DFT results

r²SCAN gives PtAgAu [C2/m] a real part of the dielectric constant at a wavelength of 633 nm of -7.4 and an imaginary part of the dielectric function at 633 nm of 24.
r²SCAN predicts that orthorhombic IrRuO$_{4}$ [#65] has a real part of the dielectric constant at a wavelength of 633 nm of -1.8 and an imaginary part of the dielectric function at 633 nm of 6.2.
r²SCAN predicts that orthorhombic Al$_{3}$Ag$_{5}$ [#42] has a real part of the dielectric constant at a wavelength of 633 nm of -19 and an imaginary part of the dielectric function at 633 nm of 17.
r2SCAN+rVV10 gives orthorhombic BiSn$_{2}$Ba [#63] a real part of the dielectric constant at a wavelength of 633 nm of -12 and an imaginary part of the dielectric function at 633 nm of 21.
r²SCAN predicts that cubic RuCr$_{3}$N [#221] has a real part of the dielectric constant at a wavelength of 633 nm of -7.8 and an imaginary part of the dielectric function at 633 nm of 31.
r²SCAN gives orthorhombic ZnCu$_{2}$Sr [#59] a real part of the dielectric constant at a wavelength of 633 nm of -10 and an imaginary part of the dielectric function at 633 nm of 9.1.
r²SCAN gives monoclinic WNb$_{2}$Sc$_{3}$C$_{6}$ [#12] a real part of the dielectric constant at a wavelength of 633 nm of 4.3 and an imaginary part of the dielectric function at 633 nm of 18.
r²SCAN predicts that rhombohedral Al6PdRhSr2 [R-3m] has a real part of the dielectric constant at a wavelength of 633 nm of 2.3 and an imaginary part of the dielectric function at 633 nm of 20.
r²SCAN gives Cr2B [I4/mcm] a real part of the dielectric constant at a wavelength of 633 nm of -3.4 and an imaginary part of the dielectric function at 633 nm of 34.
r²SCAN gives tetragonal NiCaGeSi$_{2}$ [#107] a real part of the dielectric constant at a wavelength of 633 nm of 4.1 and an imaginary part of the dielectric function at 633 nm of 19.
r²SCAN predicts that cubic Fe$_{5}$Si$_{3}$ [#229] has a real part of the dielectric constant at a wavelength of 633 nm of 14 and an imaginary part of the dielectric function at 633 nm of 35.
r²SCAN gives ScZrIrPt [F-43m] a real part of the dielectric constant at a wavelength of 633 nm of -7.4 and an imaginary part of the dielectric function at 633 nm of 6.6.
r²SCAN gives cubic PdYBa$_{2}$O$_{6}$ [#225] a real part of the dielectric constant at a wavelength of 633 nm of 4.7 and an imaginary part of the dielectric function at 633 nm of 0.50.
r²SCAN gives trigonal TaTi$_{3}$C$_{2}$As$_{2}$ [#156] a real part of the dielectric constant at a wavelength of 633 nm of 3.4 and an imaginary part of the dielectric function at 633 nm of 17.
r²SCAN predicts that tetragonal Ga$_{2}$Rh$_{2}$CoMnTi$_{2}$ [#115] has a real part of the dielectric constant at a wavelength of 633 nm of 13 and an imaginary part of the dielectric function at 633 nm of 20.
r²SCAN gives hexagonal Al$_{4}$Ni$_{2}$Sc$_{3}$ [#174] a real part of the dielectric constant at a wavelength of 633 nm of -1.7 and an imaginary part of the dielectric function at 633 nm of 24.
r²SCAN predicts that tetragonal ZnIr$_{5}$Hf$_{4}$ [#123] has a real part of the dielectric constant at a wavelength of 633 nm of 2.3 and an imaginary part of the dielectric function at 633 nm of 15.
r²SCAN gives Mg2AlSi2 [P-1] a real part of the dielectric constant at a wavelength of 633 nm of 9.4 and an imaginary part of the dielectric function at 633 nm of 25.
r2SCAN+rVV10 predicts that tetragonal Sn$_{2}$AgSe$_{4}$ [#82] has a real part of the dielectric constant at a wavelength of 633 nm of 9.2 and an imaginary part of the dielectric function at 633 nm of 4.0.
r²SCAN predicts that tetragonal NiMnTa$_{4}$ [#97] has a real part of the dielectric constant at a wavelength of 633 nm of -2.5 and an imaginary part of the dielectric function at 633 nm of 27.
r²SCAN gives cubic SnFeRu$_{2}$ [#225] a real part of the dielectric constant at a wavelength of 633 nm of 14 and an imaginary part of the dielectric function at 633 nm of 27.
r²SCAN predicts that hexagonal Ag2La2GeSi [P-6m2, #187] has a real part of the dielectric constant at a wavelength of 633 nm of 0.22 and an imaginary part of the dielectric function at 633 nm of 16.
r²SCAN predicts that orthorhombic In$_{2}$ZnAgBa [#44] has a real part of the dielectric constant at a wavelength of 633 nm of -2.8 and an imaginary part of the dielectric function at 633 nm of 24.
r²SCAN gives orthorhombic PdNiHf [#38] a real part of the dielectric constant at a wavelength of 633 nm of 5.7 and an imaginary part of the dielectric function at 633 nm of 19.
r²SCAN predicts that Mg2Cu3Ge [R-3m] has a real part of the dielectric constant at a wavelength of 633 nm of -20 and an imaginary part of the dielectric function at 633 nm of 21.
r²SCAN gives tetragonal Pd$_{2}$BaP$_{4}$ [#139] a real part of the dielectric constant at a wavelength of 633 nm of 4.1 and an imaginary part of the dielectric function at 633 nm of 12.
r²SCAN gives La3Cu4Al4 [I-43m] a real part of the dielectric constant at a wavelength of 633 nm of 2.5 and an imaginary part of the dielectric function at 633 nm of 24.
r²SCAN predicts that rhombohedral Au$_{2}$Pd$_{6}$BP [#148] has a real part of the dielectric constant at a wavelength of 633 nm of -0.11 and an imaginary part of the dielectric function at 633 nm of 21.
r²SCAN gives orthorhombic Sn$_{3}$IrY$_{4}$ [#25] a real part of the dielectric constant at a wavelength of 633 nm of -0.41 and an imaginary part of the dielectric function at 633 nm of 13.
r²SCAN gives Sc3N2S [P63/mmc] a real part of the dielectric constant at a wavelength of 633 nm of -1.4 and an imaginary part of the dielectric function at 633 nm of 4.0.
r²SCAN gives monoclinic GaNi$_{2}$La$_{4}$Ge$_{4}$ [#12] a real part of the dielectric constant at a wavelength of 633 nm of 1.5 and an imaginary part of the dielectric function at 633 nm of 20.
r²SCAN predicts that Sc2CuAgSn2 [P3m1] has a real part of the dielectric constant at a wavelength of 633 nm of 5.2 and an imaginary part of the dielectric function at 633 nm of 29.